DFT results

compound, symmetry, case, theory, remark, calculated photodiode Eg [eV]
CaMgAl4C4, No. 10, "wavelength: 405, thickness: 400, diameter: 20, bias: 0.8, gap: HSE06, bands: semilocal, shift: -0.2", "HSE06, with a shift set by hand", with an input set by hand, 1.83